Calculated properties

Compound & Symmetry & Functional & Result \\
\hline
In4SnSe7 & Pmn21 & r2SCAN with spin–orbit coupling & valence-band spin splitting 34 meV; VB spin-splitting coefficient α 0.13 eV Å; conduction-band spin splitting 14 meV \\
monoclinic CsLiSO$_4$ & P2$_1$/c & r2SCAN with spin–orbit coupling & valence-band spin splitting 0.00 meV; VB spin-splitting coefficient α 0.00 eV Å; conduction-band spin splitting 0.00 meV; spin-splitting coefficient α$_{CB}$ 0.00 eV Å \\
YBiO2S & P21/m & r2SCAN with spin–orbit coupling & valence-band spin splitting 0.00 meV; VB spin-splitting coefficient α 0.00 eV Å; conduction-band spin splitting 0.00 meV; spin-splitting coefficient α$_{CB}$ 0.00 eV Å \\
tetragonal Sr$_2$CaWO$_6$ & I4/m & r2SCAN with spin–orbit coupling & valence-band spin splitting 0.00 meV; VB spin-splitting coefficient α 0.00 eV Å; conduction-band spin splitting 0.00 meV; spin-splitting coefficient α$_{CB}$ 0.00 eV Å \\
trigonal CsTl$_3$Br$_8$ & P$\bar{3}$m1 & r2SCAN with spin–orbit coupling & valence-band spin splitting 0.00 meV; VB spin-splitting coefficient α 0.00 eV Å; conduction-band spin splitting 0.00 meV; spin-splitting coefficient α$_{CB}$ 0.00 eV Å \\
monoclinic C$_{18}$H$_{24}$N$_6$NiS$_4$ & C2 & r2SCAN with spin–orbit coupling & valence-band spin splitting 1 meV; conduction-band spin splitting 0.00 meV \\
Cs2BaPb2Se4 & C2/m & r2SCAN with spin–orbit coupling & valence-band spin splitting 0.00 meV; VB spin-splitting coefficient α 0.00 eV Å; conduction-band spin splitting 0.00 meV; spin-splitting coefficient α$_{CB}$ 0.00 eV Å \\
monoclinic K$_2$CaMgBr$_6$ & P2$_1$/c & r2SCAN with spin–orbit coupling & valence-band spin splitting 0.00 meV; VB spin-splitting coefficient α 0.00 eV Å; conduction-band spin splitting 0.00 meV; spin-splitting coefficient α$_{CB}$ 0.00 eV Å \\